Simulation summary

At the r2SCAN+U level, FeIn(AsO4)2 (I-4m2) shows a largest phonon frequency in the Brillouin zone of 960 cm-1, a highest LO phonon frequency at Γ of 938 cm-1, a ⟨ω$_{ph}$⟩ of 391 cm-1, a Debye temp. (from avg. phonon frequency) of 750 K, a width of the largest phonon bandgap of 217 cm-1 and a vibrational energy at 0 K of 72.7 meV per atom.